## C10H2F6 (P21/c)
r²SCAN+rVV10 results
C 2p orbital occupancy per atom: 2.3
DOS-weighted average of E − E_VBM over occupied C 2p states: -5.91 eV
H 1s orbital occupancy per atom: 0.6
DOS-weighted average of E − E_VBM over occupied H 1s states: -6.65 eV
F 2p orbital occupancy per atom: 5.1
DOS-weighted average of E − E_VBM over occupied F 2p states: -6.64 eV

## BaMn2F6 (P-31m)
r²SCAN+U results
Ba 5p orbital occupancy per atom: 6.0
DOS-weighted average of E − E_VBM over occupied Ba 5p states: -11.43 eV
Mn 3d orbital occupancy per atom: 5.1
DOS-weighted average of E − E_VBM over occupied Mn 3d states: -1.89 eV
F 2p orbital occupancy per atom: 5.8
DOS-weighted average of E − E_VBM over occupied F 2p states: -4.40 eV

## K3ZnIn3Br8 (R-3m)
r²SCAN+rVV10 results
In 5p orbital occupancy per atom: 0.8
Br 4p orbital occupancy per atom: 5.6
DOS-weighted average of E − E_VBM over occupied Br 4p states: -2.26 eV

## Rh4PtZn2Ga (P4/mmm)
r2SCAN results
Ga 4s orbital occupancy per atom: 1.2
normalized first moment of the occupied Ga 4s projected density of states about E_F: -7.61 eV
Ga 4p orbital occupancy per atom: 2.4
normalized first moment of the occupied Ga 4p projected density of states about E_F: -4.21 eV

## Y3GaSn2 (Pnma)
r2SCAN results
Y 4d orbital occupancy per atom: 2.1
normalized first moment of the occupied Y 4d projected density of states about E_F: -1.84 eV
Ga 4s orbital occupancy per atom: 1.1
normalized first moment of the occupied Ga 4s projected density of states about E_F: -7.01 eV
Ga 4p orbital occupancy per atom: 2.4
normalized first moment of the occupied Ga 4p projected density of states about E_F: -3.01 eV

## Ba2AgAu (P2_1/m)
r2SCAN results
Ba 5p orbital occupancy per atom: 6.0
normalized first moment of the occupied Ba 5p projected density of states about E_F: -14.39 eV
Ag 4d orbital occupancy per atom: 9.9
normalized first moment of the occupied Ag 4d projected density of states about E_F: -4.93 eV
Au 5d orbital occupancy per atom: 9.8
normalized first moment of the occupied Au 5d projected density of states about E_F: -4.64 eV

## Tl2MgGeCl6 (R-3)
r²SCAN+rVV10 results
Cl 3p orbital occupancy per atom: 5.5
DOS-weighted average of E − E_VBM over occupied Cl 3p states: -2.28 eV

## Mg2Pd4Cu2B (I4/mmm)
r2SCAN results
Pd 4d orbital occupancy per atom: 9.4
normalized first moment of the occupied Pd 4d projected density of states about E_F: -3.65 eV
Cu 3d orbital occupancy per atom: 9.7
normalized first moment of the occupied Cu 3d projected density of states about E_F: -3.19 eV
B 2p orbital occupancy per atom: 2.6
normalized first moment of the occupied B 2p projected density of states about E_F: -5.04 eV

## Sc2MgCo2 (Immm)
r2SCAN results
Sc 3d orbital occupancy per atom: 2.0
normalized first moment of the occupied Sc 3d projected density of states about E_F: -1.70 eV
Co 3d orbital occupancy per atom: 8.0
normalized first moment of the occupied Co 3d projected density of states about E_F: -1.78 eV

## Cs2MgPd3F12 (R-3m)
r2SCAN results
Cs 5p orbital occupancy per atom: 6.0
normalized first moment of the occupied Cs 5p projected density of states about E_F: -7.26 eV
Pd 4d orbital occupancy per atom: 8.0
normalized first moment of the occupied Pd 4d projected density of states about E_F: -3.05 eV
F 2p orbital occupancy per atom: 5.7
normalized first moment of the occupied F 2p projected density of states about E_F: -4.49 eV

## Zr2TiNi3PdAs4 (Pm)
r2SCAN results
Zr 4d orbital occupancy per atom: 3.2
normalized first moment of the occupied Zr 4d projected density of states about E_F: -3.06 eV
Ti 3d orbital occupancy per atom: 2.9
normalized first moment of the occupied Ti 3d projected density of states about E_F: -2.14 eV
Ni 3d orbital occupancy per atom: 8.9
normalized first moment of the occupied Ni 3d projected density of states about E_F: -2.17 eV

## TaVCrRu (P4mm)
r2SCAN results
Ru 4d orbital occupancy per atom: 7.3
normalized first moment of the occupied Ru 4d projected density of states about E_F: -3.34 eV

## Y3CoNi3 (C2/m)
r2SCAN results
Y 4d orbital occupancy per atom: 2.1
normalized first moment of the occupied Y 4d projected density of states about E_F: -2.12 eV
Co 3d orbital occupancy per atom: 7.8
normalized first moment of the occupied Co 3d projected density of states about E_F: -2.22 eV
Ni 3d orbital occupancy per atom: 8.9
normalized first moment of the occupied Ni 3d projected density of states about E_F: -1.96 eV

## LaNiF5 (C2/c)
r²SCAN+U results
F 2p orbital occupancy per atom: 5.6
DOS-weighted average of E − E_VBM over occupied F 2p states: -2.64 eV

## CsCeS2Cl (P21/m)
r²SCAN+rVV10 results
Cs 5p orbital occupancy per atom: 6.0
DOS-weighted average of E − E_VBM over occupied Cs 5p states: -6.99 eV
Ce 5d orbital occupancy per atom: 2.1
Ce 4f orbital occupancy per atom: 1.0
DOS-weighted average of E − E_VBM over occupied Ce 4f states: -0.54 eV
S 3p orbital occupancy per atom: 4.6

## Mg3HfPt12 (P4/mmm)
r2SCAN results
Hf 5d orbital occupancy per atom: 3.0
normalized first moment of the occupied Hf 5d projected density of states about E_F: -3.80 eV
Pt 5d orbital occupancy per atom: 9.0
normalized first moment of the occupied Pt 5d projected density of states about E_F: -3.37 eV

## C4H4O3N2 (P-1)
r²SCAN+rVV10 results
N 2p orbital occupancy per atom: 3.2
DOS-weighted average of E − E_VBM over occupied N 2p states: -6.05 eV

## PdPt2Te2 (P-1)
r2SCAN results
Pd 4d orbital occupancy per atom: 9.3
normalized first moment of the occupied Pd 4d projected density of states about E_F: -3.34 eV
Pt 5d orbital occupancy per atom: 9.0
normalized first moment of the occupied Pt 5d projected density of states about E_F: -3.33 eV
Te 5s orbital occupancy per atom: 1.8
normalized first moment of the occupied Te 5s projected density of states about E_F: -12.39 eV

## Cd4BeS5 (I-4)
r2SCAN results
Cd 4d orbital occupancy per atom: 10
DOS-weighted average of E − E_VBM over occupied Cd 4d states: -7.54 eV
S 3p orbital occupancy per atom: 5.1
DOS-weighted average of E − E_VBM over occupied S 3p states: -2.06 eV

## CaRuO3 (R-3c)
r2SCAN results
Ru 4d orbital occupancy per atom: 5.9
normalized first moment of the occupied Ru 4d projected density of states about E_F: -4.13 eV
O 2p orbital occupancy per atom: 5.0
normalized first moment of the occupied O 2p projected density of states about E_F: -4.57 eV

## CeEu2Si4 (Immm)
r2SCAN results
Ce 5d orbital occupancy per atom: 2.3
normalized first moment of the occupied Ce 5d projected density of states about E_F: -2.42 eV
Ce 4f orbital occupancy per atom: 1.1
normalized first moment of the occupied Ce 4f projected density of states about E_F: -0.31 eV
Eu 5d orbital occupancy per atom: 1.8
normalized first moment of the occupied Eu 5d projected density of states about E_F: -2.40 eV

## LaMgPdGa2 (Imm2)
r2SCAN results
La 5d orbital occupancy per atom: 2.1
normalized first moment of the occupied La 5d projected density of states about E_F: -2.09 eV
La 4f orbital occupancy per atom: 0.2
normalized first moment of the occupied La 4f projected density of states about E_F: -1.47 eV
Pd 4d orbital occupancy per atom: 9.4
normalized first moment of the occupied Pd 4d projected density of states about E_F: -3.29 eV

## Ni5GaAs2 (Immm)
r2SCAN results
As 4s orbital occupancy per atom: 1.7
normalized first moment of the occupied As 4s projected density of states about E_F: -12.18 eV
As 4p orbital occupancy per atom: 3.6
normalized first moment of the occupied As 4p projected density of states about E_F: -4.87 eV

## La2Ru3Ga5 (Ibam)
r2SCAN results
Ga 4s orbital occupancy per atom: 1.1
normalized first moment of the occupied Ga 4s projected density of states about E_F: -6.32 eV
Ga 4p orbital occupancy per atom: 2.0
normalized first moment of the occupied Ga 4p projected density of states about E_F: -2.83 eV